DFT results

compound & symmetry & method & result \\
\hline
monoclinic La$_6$Ga$_{11}$NbO$_{28}$ & C2, No. 5 & r2SCAN with spin–orbit coupling & spin-orbit-induced spin splitting in the valence band 27 meV; α (VB spin splitting) 0.13 eV Å; conduction-band spin splitting Δ$_c$ 0.00 meV \\
C15H13AgN8O3 & P-1 & r2SCAN with spin–orbit coupling & spin-orbit-induced spin splitting in the valence band 0.00 meV; α (VB spin splitting) 0.00 eV Å; conduction-band spin splitting Δ$_c$ 0.00 meV; coefficient α of the linear-in-k spin splitting in the conduction band 0.00 eV Å \\
monoclinic Ca$_2$SnO$_2$Se$_2$ & C2/m, No. 12 & r2SCAN with spin–orbit coupling & spin-orbit-induced spin splitting in the valence band 0.00 meV; α (VB spin splitting) 0.00 eV Å; conduction-band spin splitting Δ$_c$ 0.00 meV; coefficient α of the linear-in-k spin splitting in the conduction band 0.00 eV Å \\
orthorhombic NaTl$_3$Nb$_4$O$_9$(PO$_4$)$_2$ & Ama2, No. 40 & r2SCAN with spin–orbit coupling & spin-orbit-induced spin splitting in the valence band 3 meV; conduction-band spin splitting Δ$_c$ 0.00 meV \\
monoclinic SrCuAlTe$_3$ & P2$_1$/m, No. 11 & r2SCAN with spin–orbit coupling & spin-orbit-induced spin splitting in the valence band 0.00 meV; α (VB spin splitting) 0.00 eV Å; conduction-band spin splitting Δ$_c$ 0.00 meV; coefficient α of the linear-in-k spin splitting in the conduction band 0.00 eV Å \\
monoclinic In$_2$Po$_5$ & C2/m, No. 12 & r2SCAN with spin–orbit coupling & spin-orbit-induced spin splitting in the valence band 0.00 meV; α (VB spin splitting) 0.00 eV Å; conduction-band spin splitting Δ$_c$ 0.00 meV; coefficient α of the linear-in-k spin splitting in the conduction band 0.00 eV Å \\
monoclinic RbNbO(P$_2$O$_7$) & P2$_1$/c, No. 14 & r2SCAN with spin–orbit coupling & spin-orbit-induced spin splitting in the valence band 0.00 meV; α (VB spin splitting) 0.00 eV Å; conduction-band spin splitting Δ$_c$ 0.00 meV; coefficient α of the linear-in-k spin splitting in the conduction band 0.00 eV Å \\
trigonal ZnSb$_2$O$_6$ & P$\bar{3}$1m, No. 162 & r2SCAN with spin–orbit coupling & spin-orbit-induced spin splitting in the valence band 0.00 meV; α (VB spin splitting) 0.00 eV Å; conduction-band spin splitting Δ$_c$ 0.00 meV; coefficient α of the linear-in-k spin splitting in the conduction band 0.00 eV Å \\
orthorhombic Li$_4$Zn(NH$_2$)$_6$ & C222$_1$, No. 20 & r2SCAN with spin–orbit coupling & spin-orbit-induced spin splitting in the valence band 0.00 meV; conduction-band spin splitting Δ$_c$ 0.00 meV \\
C15H14O3 & Pc & r2SCAN with spin–orbit coupling & spin-orbit-induced spin splitting in the valence band 0.00 meV; conduction-band spin splitting Δ$_c$ 0.00 meV \\
triclinic C$_{24}$H$_{38}$N$_2$O$_4$ & P$\bar{1}$, No. 2 & r2SCAN with spin–orbit coupling & spin-orbit-induced spin splitting in the valence band 0.00 meV; α (VB spin splitting) 0.00 eV Å; conduction-band spin splitting Δ$_c$ 0.00 meV; coefficient α of the linear-in-k spin splitting in the conduction band 0.00 eV Å \\
orthorhombic PbReO$_4$Cl & Pmn2$_1$, No. 31 & r2SCAN with spin–orbit coupling & spin-orbit-induced spin splitting in the valence band 2 meV; α (VB spin splitting) 0.06 eV Å; conduction-band spin splitting Δ$_c$ 280 meV; coefficient α of the linear-in-k spin splitting in the conduction band 0.85 eV Å \\
trigonal Ra$_3$CdSi$_2$O$_8$ & P$\bar{3}$m1, No. 164 & r2SCAN with spin–orbit coupling & spin-orbit-induced spin splitting in the valence band 0.00 meV; α (VB spin splitting) 0.00 eV Å; conduction-band spin splitting Δ$_c$ 0.00 meV; coefficient α of the linear-in-k spin splitting in the conduction band 0.00 eV Å \\
monoclinic NaLiZn$_2$H$_6$ & C2/c, No. 15 & r2SCAN with spin–orbit coupling & spin-orbit-induced spin splitting in the valence band 0.00 meV; α (VB spin splitting) 0.00 eV Å; conduction-band spin splitting Δ$_c$ 0.00 meV; coefficient α of the linear-in-k spin splitting in the conduction band 0.00 eV Å \\
monoclinic Bi$_2$Hg$_3$S$_2$Cl$_8$ & C2/m, No. 12 & r2SCAN with spin–orbit coupling & spin-orbit-induced spin splitting in the valence band 0.00 meV; α (VB spin splitting) 0.00 eV Å; conduction-band spin splitting Δ$_c$ 0.00 meV; coefficient α of the linear-in-k spin splitting in the conduction band 0.00 eV Å \\
monoclinic Na$_2$Zn$_3$(SeO$_3$)$_4$ & C2/c, No. 15 & r2SCAN with spin–orbit coupling & spin-orbit-induced spin splitting in the valence band 0.00 meV; α (VB spin splitting) 0.00 eV Å; conduction-band spin splitting Δ$_c$ 0.00 meV; coefficient α of the linear-in-k spin splitting in the conduction band 0.00 eV Å \\